Simulation summary

formula, symmetry, method, unit cell volume [Å³], number of formula units Z
Ca2BeSb2, I-42d, r2SCAN+rVV10, 516.4, 4